Computed values

compound & symmetry & method & result \\
\hline
Cd2STe & I-42d & SevenNet-l3i5 (machine-learned potential) & cell volume 493.8 Å³; number of formula units Z 4; volume per atom 30.86 Å³ \\
InAlAsSb & R3m & PBE & cell volume (hexagonal axes) 355.7 Å³; number of formula units Z 3 \\
BaHfRuAs$_2$ & I$\bar{4}$m2, tetragonal & PBEsol & cell volume (10 atoms) 223.7 Å³; volume per atom 22.37 Å³ \\
Cd$_3$STe$_2$ & I$\bar{4}$m2, tetragonal & PBEsol+D3 & cell volume 353.0 Å³; number of formula units Z 2 \\
Hf3ZrSe8 & P-4m2 & SevenNet-0 (machine-learned potential) & cell volume 282.8 Å³; number of formula units Z 1 \\
NiCoSnO5 & Pna21 & r²SCAN+U+rVV10 & cell volume (32 atoms) 323.2 Å³ \\
AlIn$_3$N$_4$ & P$\bar{4}$3m, cubic & PBEsol & cell volume (8 atoms) 112.5 Å³ \\
Al$_4$B$_4$N$_4$AsP$_3$ & P$\bar{6}$m2, hexagonal & LDA & cell volume (16 atoms) 227.6 Å³ \\